At the HSE06 level, a missing La atom (v_{La}) in monoclinic LaTa3O9 (P2_1/m, monoclinic) (remark: By its imaginary polar vibration the perfect crystal would distort at 0 K, and these numbers are for the undistorted form) shows a (0/+1) charge transition level below the CBM of 3.78 eV, a (-1/0) charge transition level below the CBM of 3.77 eV, a (-3/-1) charge transition level above the VBM of 1.02 eV and a (-3/-1) charge transition level below the CBM of 3.63 eV. According to r²SCAN with HSE06 band edges, N on the O site (N_{O}) in rhombohedral Ba2NdSbO6 (R-3, rhombohedral) (remark: further charges may be stable; 4f levels left out) has a (+2/+3) charge transition level below the CBM of 5.30 eV. At the r²SCAN with HSE06 band edges level, a missing Ca atom (v_{Ca}) in monoclinic Ca2HfZrO6 (P2_1/c, monoclinic) (remark: further charges may be stable) shows a (+2/+3) charge transition level below the CBM of 5.17 eV, a (-1/+2) charge transition level above the VBM of 1.13 eV, a (-1/+2) charge transition level below the CBM of 4.72 eV, a (-2/-1) charge transition level above the VBM of 1.30 eV and a (-2/-1) charge transition level below the CBM of 4.56 eV.